DFT results

We ran PBEsol on neutral antisite vanadium on the platinum sublattice (site 3 of 4) in vanadium molybdenum platinum silicide VMoPt4Si6 (space group Pm) (24-atom supercell, elemental reference states) and found that its formation energy is 2.05 eV. When NbZnGaAl (space group I-4m2) is calculated with r2SCAN, the field gradient Vzz (Nb) is -5.34 ×10²¹ V/m², the field gradient's asymmetry (Nb) is 0.00, the quadrupole coupling size (Nb) is 41.3 MHz, the highest NQR line (Nb) is 6.88 MHz, the field gradient Vzz (Zn) is -2.28 ×10²¹ V/m² and the field gradient's asymmetry (Zn) is 0.00.